AgPd2Te2 [C2/m] was studied in r2SCAN, where its hull distance equals 111 meV atom⁻¹, its crystal binding energy relative to isolated atoms equals 3.32 eV atom⁻¹, its Fermi-level density of states equals 0.70 per eV per atom, its bare Sommerfeld coefficient equals 8.20 mJ/(mol K²), its density equals 8.72 g/cm³ and its formation enthalpy with spin-orbit coupling equals -0.187 eV atom⁻¹.
Within r2SCAN, ZrRuRhZn [Pmmm] is found to have a hull distance of 34 meV atom⁻¹, a crystal binding energy relative to isolated atoms of 5.33 eV atom⁻¹, a Fermi-level density of states of 0.49 per eV per atom, a bare Sommerfeld coefficient of 4.60 mJ/(mol K²) and a density of 9.85 g/cm³.
Within harmonic phonons (r2SCAN, with PBEsol+U's Born charges), Li4Ni3Ti3O7(TeO6)(TeO3) [Cm] is found to have a r2SCAN vibrational entropy at 298 K of 468 J/(mol K), a C<sub>V</sub>(298 K) from r2SCAN harmonic phonons of 521 J/(mol K), a r2SCAN wavenumber of the highest optical mode at Γ excluding the non-analytical term of 759 cm-1, a r2SCAN imaginary soft-mode frequency (most negative value, 0 if none) of 0 cm-1, a frequency of the lowest-lying optic mode at the Brillouin-zone centre (r²SCAN, imaginary taken as negative) of 83 cm-1 and an avg. phonon freq. (DFT, r2SCAN) of 379 cm-1.
La<sub>14</sub>YMg [Amm2] was studied in r2SCAN, where its hull distance equals 29 meV atom⁻¹, its crystal binding energy relative to isolated atoms equals 3.80 eV atom⁻¹, its Fermi-level density of states equals 1.22 per eV per atom, its bare Sommerfeld coefficient equals 46.1 mJ/(mol K²) and its density equals 5.90 g/cm³.
Within PET-MAD, harmonic, on a structure that the potential relaxed and DFT didn't, MgWAg<sub>2</sub> [P4/nmm] is found to have a first phononic band gap edge ratio from a machine-learned interatomic potential (upper/lower, 1 when there is no gap) of 1, a MLIP zero-point energy E<sub>ZPE</sub> of 26.1 meV atom⁻¹ and a vibrational entropy at 298 K from a machine-learning potential of 153.6 J/(mol K).
Within r2SCAN+rVV10, Cu<sub>2</sub>SnTe<sub>3</sub> [Fdd2] is found to have a hull distance of 20 meV atom⁻¹, a crystal binding energy relative to isolated atoms of 3.35 eV atom⁻¹, a Fermi-level density of states of 0.05 per eV per atom, a bare Sommerfeld coefficient of 0.72 mJ/(mol K²), a density of 6.16 g/cm³ and a formation enthalpy with spin-orbit coupling of -0.143 eV atom⁻¹. Measurements on Cu2SnTe3 (cubic, F-43m) find a density of 6.23 g/cm³. Measurements on Cu2SnTe3 (phase not stated) find a formation enthalpy of -118.7 kJ/mol (298 K, EMF).
Tl<sub>3</sub>Cu<sub>2</sub>MgF<sub>9</sub> [P4/mmm] was studied in r2SCAN, where its hull distance equals 30 meV atom⁻¹, its crystal binding energy relative to isolated atoms equals 3.84 eV atom⁻¹, its Fermi-level density of states equals 0.11 per eV per atom, its bare Sommerfeld coefficient equals 4.1 mJ/(mol K²), its density equals 7.59 g/cm³ and its formation enthalpy with spin-orbit coupling equals -2.227 eV atom⁻¹.
Within r2SCAN+rVV10, non-crystalline As<sub>29</sub>Ge<sub>23</sub>S<sub>24</sub>Se<sub>24</sub> (remark: a learned potential made the glass) is found to have a vibrational entropy at 300 K of 4.34 k_B per atom and a zero-point energy of 33.0 meV atom⁻¹.